{"compound": "BTb", "space_group": "Cmcm, #63", "method": "r²SCAN+D4", "shear modulus [GPa]": 47, "Young's modulus (Y) [GPa]": 114}
{"compound": "BiP₂Sc₃", "space_group": "P6₃/mmc, #194", "method": "r2SCAN", "shear modulus [GPa]": 45.7, "Young's modulus (Y) [GPa]": 117, "Poisson's coefficient ν": 0.28, "density [g/cc]": 5.30, "hydrostatic bulk modulus [GPa]": 87.8, "universal anisotropy index A^U": 0.63}
{"compound": "Al₂₃GdO₄₈Si₅Zr", "space_group": "Pm, #6", "method": "r2SCAN", "shear modulus [GPa]": 104, "Young's modulus (Y) [GPa]": 263}
{"compound": "Co2FeGeO6", "space_group": "R3", "method": "r²SCAN+U", "shear modulus [GPa]": 96.9, "Young's modulus (Y) [GPa]": 253, "Poisson's coefficient ν": 0.31, "density [g/cc]": 5.92, "hydrostatic bulk modulus [GPa]": 216, "universal anisotropy index A^U": 0.18}
{"compound": "HfZrSi4", "space_group": "Amm2", "method": "r2SCAN", "shear modulus [GPa]": 102, "Young's modulus (Y) [GPa]": 243, "Poisson's coefficient ν": 0.20, "density [g/cc]": 6.42, "hydrostatic bulk modulus [GPa]": 130, "universal anisotropy index A^U": 0.30}
{"compound": "BaNi2In5", "space_group": "Immm", "method": "r2SCAN", "shear modulus [GPa]": 36.4, "Young's modulus (Y) [GPa]": 91.2, "Poisson's coefficient ν": 0.25, "density [g/cc]": 7.51, "hydrostatic bulk modulus [GPa]": 60.7, "universal anisotropy index A^U": 0.21}
{"compound": "BaS₂Sc", "space_group": "R3̄m, #166", "method": "r2SCAN", "shear modulus [GPa]": 43, "Young's modulus (Y) [GPa]": 107}
{"compound": "Cu₂Rh", "space_group": "P3̄m1, #164", "method": "r²SCAN+rVV10", "shear modulus [GPa]": 85, "Young's modulus (Y) [GPa]": 223}